Calculated properties

## TiMoNi6 (space group Pmm2)
r²SCAN results
imaginary part of the interband dielectric function at 0.5 eV: 46
imaginary part of the interband dielectric function at 0.75 eV: 48
imaginary part of the interband dielectric function at 1 eV: 44
imaginary part of the interband dielectric function at 1.25 eV: 42
imaginary part of the interband dielectric function at 1.5 eV: 41
imaginary part of the interband dielectric function at 2 eV: 37

## CaHfZn (space group P4/nmm, No. 129)
r²SCAN results
imaginary part of the interband dielectric function at 0.5 eV: 40
imaginary part of the interband dielectric function at 0.75 eV: 24
imaginary part of the interband dielectric function at 1 eV: 21
imaginary part of the interband dielectric function at 1.25 eV: 27
imaginary part of the interband dielectric function at 1.5 eV: 25
imaginary part of the interband dielectric function at 2 eV: 13

## FeNiP (space group I-4m2, No. 119)
r²SCAN results
imaginary part of the interband dielectric function at 3 eV: 12
imaginary part of the interband dielectric function at 5 eV: 7.1

## Ba2InPt4Sn (space group P-3m1, No. 164)
r²SCAN results
imaginary part of the interband dielectric function at 3 eV: 6.5
imaginary part of the interband dielectric function at 5 eV: 5.1

## AgBiEu (space group P63/mmc, No. 194)
r2SCAN+rVV10 results
imaginary part of the interband dielectric function at 0.5 eV: 16
imaginary part of the interband dielectric function at 0.75 eV: 11
imaginary part of the interband dielectric function at 1 eV: 11
imaginary part of the interband dielectric function at 1.25 eV: 8.4
imaginary part of the interband dielectric function at 1.5 eV: 8.3
imaginary part of the interband dielectric function at 2 eV: 19

## NbPd4Ti (space group Pmmm, No. 47)
r²SCAN results
imaginary part of the interband dielectric function at 3 eV: 28
imaginary part of the interband dielectric function at 5 eV: 8.9

## Ca3PdGa3Sn2 (space group P-62m)
r²SCAN results
imaginary part of the interband dielectric function at 3 eV: 12
imaginary part of the interband dielectric function at 5 eV: 5.5

## Cu3Zn2 (space group C2/m)
r²SCAN results
imaginary part of the interband dielectric function at 3 eV: 11
imaginary part of the interband dielectric function at 5 eV: 5.4